Within r2SCAN meta-GGA, the Ni2Ga3 phase is found to have a ΔV/V on formation from the elements of -13.6 %, a ΔHf of -206.0 kJ/mol and a ΔE vs. competing phases of -20.0 kJ/mol.
Within r2SCAN meta-GGA, AuSn in which Cu and Bi respectively replace 5 of 10 Au and 5 of 10 Sn atoms (remark: it fails the test of stability) is found to have a ΔV/V on formation from the elements of -5.18 %, a ΔHf of -0.0408 eV/atom and a ΔE vs. competing phases of 0.0556 eV/atom.
Within r2SCAN meta-GGA, Cu7In3 in which Ag and Pb respectively replace 6 of 28 Cu and 5 of 12 In atoms (remark: it fails the test of stability) is found to have a ΔV/V on formation from the elements of -6.85 %, a ΔHf of 0.0641 eV/atom and a ΔE vs. competing phases of 0.0899 eV/atom.
Within r2SCAN meta-GGA, Ni3Sn2 with Cu on 1 of 12 Ni sites is found to have a ΔV/V on formation from the elements of -13.9 %, a ΔHf of -0.251 eV/atom and a ΔE vs. competing phases of 0.0031 eV/atom.
Within r2SCAN meta-GGA, Pb-substituted Cu5Sn4 (6 of 12 Sn sites) (remark: it fails the test of stability) is found to have a ΔV/V on formation from the elements of -5.11 %, a ΔHf of 0.0507 eV/atom and a ΔE vs. competing phases of 0.074 eV/atom.
Within r2SCAN meta-GGA, the PdSn2 phase is found to have a ΔV/V on formation from the elements of -6.52 %, a ΔHf of -121.41 kJ/mol, a ΔE vs. competing phases of -7.08 kJ/mol, an elastic modulus of 89.100 GPa, a bulk modulus (K) of 92.7 GPa and a shear modulus of 33.2 GPa.
Within r2SCAN meta-GGA, NiAl3 in which Cu and Bi respectively replace 4 of 8 Ni and 10 of 24 Al atoms (remark: it fails the test of stability) is found to have a ΔV/V on formation from the elements of 1.48 %, a ΔHf of -0.0310 eV/atom and a ΔE vs. competing phases of 0.2331 eV/atom.
Within r2SCAN meta-GGA, the Co3Sn2 phase is found to have a ΔV/V on formation from the elements of -12.1 %, a ΔHf of 13.95 kJ/mol and a ΔE vs. competing phases of 18.5 kJ/mol.
Within r2SCAN meta-GGA, Pt-substituted NiSn (4 of 10 Ni sites) is found to have a ΔV/V on formation from the elements of -8.31 %, a ΔHf of -0.446 eV/atom and a ΔE vs. competing phases of -0.013 eV/atom.
Within r2SCAN meta-GGA, Cu2Al3 in which Ni and Ga respectively replace 2 of 8 Cu and 1 of 12 Al atoms is found to have a ΔV/V on formation from the elements of 0.387 %, a ΔHf of -0.316 eV/atom and a ΔE vs. competing phases of -0.0094 eV/atom.
Within r2SCAN meta-GGA, Ag9In4 in which Au and Sn respectively replace 7 of 36 Ag and 6 of 16 In atoms is found to have a ΔV/V on formation from the elements of -5.02 %, a ΔHf of -0.0619 eV/atom and a ΔE vs. competing phases of 0.050 eV/atom.
AuPb2 with In on 5 of 16 Pb sites was studied in r2SCAN meta-GGA (remark: it fails the test of stability), where its ΔV/V on formation from the elements equals -2.01 %, its ΔHf equals -0.0996 eV/atom and its ΔE vs. competing phases equals 0.054 eV/atom.
Ag-substituted CuSn (5 of 10 Cu sites) was studied in r2SCAN meta-GGA, where its ΔV/V on formation from the elements equals -0.459 %, its ΔHf equals -0.0110 eV/atom and its ΔE vs. competing phases equals 0.020 eV/atom.
Pd-substituted Ni3Sn4 (4 of 9 Ni sites) was studied in r2SCAN meta-GGA, where its ΔV/V on formation from the elements equals -9.68 %, its ΔHf equals -0.357 eV/atom and its ΔE vs. competing phases equals 0.0078 eV/atom.
Al-substituted Cu3Sn (2 of 10 Sn sites) was studied in r2SCAN meta-GGA, where its ΔV/V on formation from the elements equals -8.33 %, its ΔHf equals -0.0382 eV/atom and its ΔE vs. competing phases equals 0.023 eV/atom.
Au-substituted Cu4Al (6 of 16 Cu sites) was studied in r2SCAN meta-GGA, where its ΔV/V on formation from the elements equals -1.87 %, its ΔHf equals -0.1978 eV/atom and its ΔE vs. competing phases equals -0.0070 eV/atom.
Within r2SCAN meta-GGA, Ag5Zn8 is found to have a ΔV/V on formation from the elements of -0.829 %, a ΔHf of -44.6 kJ/mol, a ΔE vs. competing phases of -14 kJ/mol, an elastic modulus of 151 GPa, a bulk modulus (K) of 104 GPa and a shear modulus of 60 GPa.
the PdSn phase was studied in r2SCAN meta-GGA, where its ΔV/V on formation from the elements equals -8.48 %, its ΔHf equals -111.0 kJ/mol and its ΔE vs. competing phases equals -14.6 kJ/mol.
Within r2SCAN meta-GGA, Zn-substituted Cu5Sn4 (3 of 15 Cu sites) is found to have a ΔV/V on formation from the elements of -4.39 %, a ΔHf of -0.00850 eV/atom and a ΔE vs. competing phases of 0.053 eV/atom.
AuSn2 in which Cu and Al respectively replace 2 of 8 Au and 3 of 16 Sn atoms was studied in r2SCAN meta-GGA (remark: it fails the test of stability), where its ΔV/V on formation from the elements equals 2.40 %, its ΔHf equals -0.1149 eV/atom and its ΔE vs. competing phases equals 0.0824 eV/atom.
Fe-substituted AgIn2 (4 of 8 Ag sites) was studied in r2SCAN meta-GGA (remark: it fails the test of stability), where its ΔV/V on formation from the elements equals -7.04 %, its ΔHf equals 0.0474 eV/atom and its ΔE vs. competing phases equals 0.0691 eV/atom.
Within r2SCAN meta-GGA, the Pt3In2 phase is found to have a ΔV/V on formation from the elements of -4.19 %, a ΔHf of -281.0 kJ/mol, a ΔE vs. competing phases of -29.0 kJ/mol, an elastic modulus of 166 GPa, a bulk modulus (K) of 144 GPa and a shear modulus of 64 GPa.
Cu5Sn4 in which Co and Bi respectively replace 3 of 15 Cu and 2 of 12 Sn atoms was studied in r2SCAN meta-GGA, where its ΔV/V on formation from the elements equals -9.33 %, its ΔHf equals 0.00304 eV/atom and its ΔE vs. competing phases equals 0.041 eV/atom.
Within r2SCAN meta-GGA, AuIn2 with Ni on 3 of 7 Au sites is found to have a ΔV/V on formation from the elements of -2.64 %, a ΔHf of -0.2650 eV/atom and a ΔE vs. competing phases of -0.0027 eV/atom.
Cu-substituted Ag5Zn8 (3 of 10 Ag sites) was studied in r2SCAN meta-GGA (remark: it fails the test of stability), where its ΔV/V on formation from the elements equals -1.95 %, its ΔHf equals -0.0613 eV/atom and its ΔE vs. competing phases equals 0.00090 eV/atom.
AuSn4 with Pt on 2 of 4 Au sites and In on 2 of 16 Sn sites was studied in r2SCAN meta-GGA, where its ΔV/V on formation from the elements equals -2.45 %, its ΔHf equals -0.2105 eV/atom and its ΔE vs. competing phases equals 0.0226 eV/atom.
Within r2SCAN meta-GGA, Cu10Sn3 with Bi on 2 of 6 Sn sites (remark: it fails the test of stability) is found to have a ΔV/V on formation from the elements of -9.36 %, a ΔHf of 0.0860 eV/atom and a ΔE vs. competing phases of 0.102 eV/atom.
Au5Sn in which Zn and Al respectively replace 4 of 20 Au and 1 of 4 Sn atoms was studied in r2SCAN meta-GGA (remark: it fails the test of stability), where its ΔV/V on formation from the elements equals 0.04 %, its ΔHf equals -0.1301 eV/atom and its ΔE vs. competing phases equals 0.0549 eV/atom.
Within r2SCAN meta-GGA, Pt-substituted Cu6Sn5 (2 of 12 Cu sites) is found to have a ΔV/V on formation from the elements of -6.10 %, a ΔHf of -0.163 eV/atom and a ΔE vs. competing phases of 0.0083 eV/atom.
AuSn with Co on 3 of 10 Au sites was studied in r2SCAN meta-GGA, where its ΔV/V on formation from the elements equals -3.47 %, its ΔHf equals -0.124 eV/atom and its ΔE vs. competing phases equals 0.029 eV/atom.
Within r2SCAN meta-GGA, Ag3Sn in which Zn and Pb respectively replace 4 of 18 Ag and 1 of 6 Sn atoms (remark: it fails the test of stability) is found to have a ΔV/V on formation from the elements of -3.46 %, a ΔHf of 0.0366 eV/atom and a ΔE vs. competing phases of 0.055 eV/atom.
CuBi with Pd on 1 of 12 Cu sites was studied in r2SCAN meta-GGA, where its ΔV/V on formation from the elements equals -7.19 %, its ΔHf equals 0.0557 eV/atom and its ΔE vs. competing phases equals 0.081 eV/atom.